## alpha-silver orthovanadate
r2SCAN+rVV10 results
conventional cell volume (Z = 4): 451.2 Å³
volume per atom: 14.10 Å³

## InGa2N2Sb (space group Imm2)
PET-OMat-S (machine-learned potential) results
conventional cell volume (12 atoms): 231.8 Å³
volume per atom: 19.31 Å³